Calculated properties

indium yttrium selenide InYSe2 in Cccm, No. 66
functional: MACE-MPA-0 (machine-learned potential)
unit cell volume (16 atoms): 424.6 Å³
volume per atom: 26.54 Å³

magnesium indium nitride Mg3InN3 in P63/mmc, No. 194
functional: r2SCAN meta-GGA
volume of the unit cell: 203.4 Å³
number of formula units Z: 2
volume per atom: 14.53 Å³

thallium silver copper telluride Tl2AgCuTe2 in P4/nmm, No. 129
functional: r²SCAN+rVV10
unit-cell volume (Z = 2): 327.2 Å³
volume per atom: 27.27 Å³

calcium vanadium oxide CaV2O6 in C2/m, No. 12
functional: r2SCAN meta-GGA
unit cell volume: 220.7 Å³
number of atoms in the cell: 18

rubidium silver fluoride RbAgF2 in R-3m, No. 166
functional: BEEF-vdW
volume of the unit cell (hexagonal axes): 336.1 Å³
number of atoms in the cell: 12
volume per atom: 28.01 Å³

W2As3S4 in P312
functional: r²SCAN+rVV10
volume of the unit cell: 394.4 Å³
number of formula units Z: 2

zinc platinum silicide ZnPt2Si2 in C2/m, No. 12
functional: DFT (PBEsol)
unit cell volume: 158.8 Å³
number of formula units Z: 2

C4H10N2O2 in Pnma, No. 62
functional: r²SCAN+rVV10
conventional cell volume (72 atoms): 661.7 Å³